Simulation summary

MgZn2Te3 (P3m1, trigonal); GGA-PBEsol; volume of the conventional unit cell (6 atoms): 177.8 Å³
Fe2PtCu (P4/mmm); r²SCAN; volume of the conventional unit cell: 51.36 Å³; number of atoms in the cell: 4
Na2SnTeO6 (R-3, rhombohedral); HSE; volume of the conventional unit cell (hexagonal axes, Z = 3): 344.7 Å³
Zn2SeTe (P3m1, trigonal); Stillinger-Weber (force field); volume of the conventional unit cell: 102.6 Å³; number of formula units Z: 1; volume per atom: 25.64 Å³
GaAl4P4As (I-4, tetragonal); PBEsol+D3(BJ); volume of the conventional unit cell: 410.1 Å³; number of formula units Z: 2
TiO2-II (Pbcn); rigid-ion Morse (force field); volume of the conventional unit cell: 124.9 Å³; number of atoms in the cell: 12
TiSi2 (Fm-3m, cubic); r²SCAN; volume of the conventional unit cell: 208.1 Å³; number of atoms in the cell: 12
CaCu3Ge (P4mm, tetragonal); PET-OMat-S (machine-learned potential); volume of the conventional unit cell (Z = 1): 86.47 Å³; volume per atom: 17.29 Å³